According to PBEsol+DMFT, Pt7Pd (space group Fm-3m) has a highest long-lived on-site d-electron moment in the paramagnetic (PM) phase of 0.104 μB, a max. d-shell μ$_{inst}$ of 0.762 μB and a ratio of the quasiparticle effective mass to the band mass of 1.021.

At the BLYP level, the (11-20) Al$_3$CuAg surface (space group #164) (8.4-Å-thick slab) shows a WF of 3.83 eV.

According to r²SCAN + spin-orbit coupling, Sn$_2$ZnCdSb$_4$ (space group #82) (remark: The undoped crystal's own electrons and holes change the coefficient by 10 μV/K or more up to 10¹⁹ per cm³ at 300 K, up to 10¹⁹ at 600 K and up to 10²⁰ at 900 K, and the second set's often at heavier doping and lower temperature too. Those values, of which some even have their sign reversed, hang on the gap, and on giving electrons and holes the same relaxation time. r2SCAN usually makes a gap too narrow) has an intrinsic S at 300 K of -91 μV K⁻¹, an intrinsic S at 600 K of -94 μV K⁻¹ and an intrinsic S at 900 K of -87 μV K⁻¹.

According to DFT-r2SCAN, the (010) Zn$_2$I$_5$Cl surface (space group #51) has a surface energy σ of 0.05 J m⁻².

According to DFT-r2SCAN, ZnAu$_2$S$_4$O$_{16}$ (space group #43) has an E$_f$ of -1.12 eV atom⁻¹.

According to DFT-r2SCAN, Zn$_2$Cu (space group #62) has a real part of the dielectric function at 633 nm of -8.1 and an imaginary relative permittivity (2nk) at 633 nm of 6.4.

At the r²SCAN+U level, K2Mn3(HPO3)4 (space group R-3m) (at 300 K) shows a 3rd-order/2nd-order force ratio in percent for thermal displacements with classical statistics of 15, a percentage contribution of four-phonon processes to the scattering of heat-carrying phonons of 17 and a percentage contribution of tunneling to thermal conductivity of 19.

According to DFT-PBEsol, double perovskite YBa$_2$SbO$_6$ (space group #225) has an E$_f$ of -2.83 eV atom⁻¹.

According to DFT-r2SCAN, Zn$_4$Ir (space group #15) has a N(E$_F$) of 0.33 per eV per atom.

At the DFT-HSE06 level, Fe substituting for Ga (FeGa) in Ga$_4$CdAs$_4$S (space group #160) (site at 0 0 0.6, multiplicity 3, Wyckoff letter a) shows a (0/-1) CTL above the VBM of 0.29 eV and a (0/-1) CTL below the CBM of 0.95 eV.

According to DFT-r2SCAN, RhRuMgSb (space group #216) has a bulk modulus K of 176 GPa.

According to DFT-r2SCAN, Ru$_5$FeZr$_2$B$_2$ (space group #127) has a number of 2p electrons per boron atom in filled states of 2.5 and an occupied B 2p band centre relative to E$_F$ of -4.04 eV.

At the DFT-HSE06 level, rutile-type calcium dichloride shows an optical dielectric constant of 2.60, a refr. index of 1.61, a birefringence magnitude of 0.023, a normal-incidence reflectance below the band gap of 0.055 and an electronic polarizability of 6.99 Å³ per formula unit. As measured, CaCl2 (hydrophilite, Pnnm) has a refractive index of 1.605 (at 589 nm).

At the r²SCAN+rVV10 level, POCl3 (space group Pnma) shows a density of states effective mass for electrons of 2.0 m_0, an effective conduction band density of states (300 K) of 7.3e+19 per cm³, a CB1–CB2 separation of 0.00 eV, a hole effective mass m$_h$* of 4.1 m_0, a m$_h$* (DOS) of 5.1 m_0 and a valence band effective density of states N$_v$ at 300 K of 2.9e+20 per cm³.

According to r²SCAN+rVV10, Ru$_2$La$_2$I (space group #194) has a magnetic moment per atom of 0.25 μ_B/atom.

According to DFT-r2SCAN, Pd$_3$Mn (space group #194) has a modulus of elasticity in shear of 45.7 GPa, a Young's modulus of elasticity of 125 GPa, a negative ratio of transverse to axial strain of 0.37, a mass per unit volume of 10.4 g/cc, a B of 161 GPa and a universal anisotropy of 0.24.